Calculated properties

At the r2SCAN level, the (101) surface plane of Au₂In intermetallic [I4/mmm] (terminated by a half layer of In over Au) shows a surface energy of 0.60 J/m2.
At the PBEsol level, Bi substituting for Te in a sheet of Ag2TeI6 (1 in 4) shows a substitution energy of -0.91 eV.
At the r2SCAN shifted to the HSE06 gap level, PbPaF7 [P21/m] shows a refractive index at long wavelengths of 1.70, an electronic permittivity of 2.89, a refractive index at 589 nm of 1.72, a birefringence at long wavelengths of 0.011, a birefringence at 589 nm of 0.012 and a Abbe number of 43.
According to r2SCAN, Ba₃Pd₃Zn₂ intermetallic [Cmcm] has a mean Bader charge (Ba) of 1.14 e, a mean Bader charge (Pd) of -1.10 e and a mean Bader charge (Zn) of -0.06 e.
At the r2SCAN+U level, RbAlVF₆ (rubidium aluminum vanadium fluoride) [Imma] shows a volume of 14.3 Å³/atom.
According to r2SCAN, CaSiN₂ [Pbca] has an electron density of states mass of 3.7 m_e, an effective density of conduction states at 300 K of 1.8e+20 per cm³, a distance to the next conduction band of 0.00 eV, a hole mass of 3.1 m_e, a hole density of states mass of 4.6 m_e and an effective density of valence states at 300 K of 2.5e+20 per cm³.
According to r2SCAN, Pd₅Zn₂Sb (palladium zinc antimonide) [Fmm2] has a mean Bader basin volume (Pd) of 16.3 Å³, a mean Bader basin volume (Zn) of 12.1 Å³ and a mean Bader basin volume (Sb) of 17.0 Å³.
At the r2SCAN+DMFT at 600 K with a fixed double counting, paramagnetic level, Mn₂Ru₃Al₄ intermetallic [P3̄m1] (double counting: fixed, kelvin: 600) shows a paramagnet's gap by DMFT of 0.0 eV, a paramagnet's largest lasting local moment along one axis by DMFT of 2.43 μB and a largest instantaneous local moment along one axis by DMFT of 2.87 μB.